DFT results

According to PBEsol+D3(BJ), orthorhombic cadmium diphosphide (uniaxial [010] strain of -1.5%, laterally clamped) has a strain energy E_s of 1.716 meV per atom and a σ (uniaxial, tension positive) of -1.444 GPa. According to DFT-r2SCAN, V2Pt3 (Cmcm) has an E_form of -0.5 eV atom⁻¹.